{"formula": "Nb2Se3", "sg": "P6322", "xc": "r2SCAN meta-GGA", "total spin moment [μB/formula unit]": 0.00}
{"formula": "CuO", "sg": "P21/c", "xc": "r2SCAN+U+rVV10", "total spin moment [μB/formula unit]": 0.00}
{"formula": "InAl2BO6", "sg": "Pnma", "xc": "r2SCAN meta-GGA", "total spin moment [μB/formula unit]": 0.00}
{"formula": "Fe2Pt3Cu", "sg": "P4/mmm", "xc": "r2SCAN meta-GGA", "total spin moment [μB/formula unit]": 7.37}
{"formula": "Ba2ZrRuO6", "sg": "P4/mmm", "xc": "r2SCAN meta-GGA", "remark": "doubtful; another spin order may be lower", "total spin moment [μB/formula unit]": 2.16}
{"formula": "BaSc2O", "sg": "P-4m2", "xc": "r2SCAN meta-GGA", "total spin moment [μB/formula unit]": 0.00}
{"formula": "Mn2SnCl6", "sg": "Pnnm", "xc": "r2SCAN+U", "total spin moment [μB/formula unit]": 0.00}
{"formula": "Au5Pb", "sg": "P-62m", "xc": "r2SCAN+rVV10", "total spin moment [μB/formula unit]": 0.00}